Calculated properties

1. cesium tungsten bromide Cs2WBr6 (space group Fm-3m): r2SCAN+U+rVV10 and HSE06 static εr 5.7
2. Cs3LuBrCl5 (space group P1): GGA-PBEsol static εr 7.1
3. Sr2SeH2 (space group I4/mmm), +6.75% shear strain between [110] and [001]: LDA static εr 12.4
4. high-temperature Ba3Y(BO3)3: r²SCAN static εr 11.4
5. Ag2NiMnO4 (space group P2/c): r2SCAN+U, with HSE06's ε∞ static εr 11.0
6. magnesium indium aluminum fluoride MgInAlF6 (space group P312): r²SCAN static εr 12.3
7. barium niobium vanadium oxide Ba3Nb2VO9 (space group P-3m1): r2SCAN+U and HSE06 static εr 26.9
8. Ba3NP (space group P63/mmc): GGA-PBEsol (remark: doubtful) static εr 81.6